Simulation summary

formula & symmetry & theory & result \\
\hline
Hf$_{2}$PtSe$_{3}$Te$_{3}$ & Cm, No. 8 & rVV10 & cell volume (18 atoms) 495.1 Å³ \\
LaTi$_{2}$PdRh & I4mm, No. 107 & DFT-PBEsol & cell volume 197.4 Å³; number of atoms in the cell 10; volume per atom 19.74 Å³ \\
RbAlSn$_{2}$Te$_{6}$ & P1, No. 1 & r2SCAN+rVV10 & cell volume 376.4 Å³; number of formula units Z 1 \\
FePdPt$_{2}$ & P4/mmm, No. 123 & EAM (force field) & cell volume 55.45 Å³; number of atoms in the cell 4 \\